crystal & space group & method & calculated difference between the direct and fundamental G0W0 band gaps without excitonic effects [eV] \\
\hline
Zn2GeS4 & I-42m & G₀W₀@r2SCAN & 0.00 \\
wurtzite GaN & P63mc & G₀W₀@r2SCAN & 0.00 \\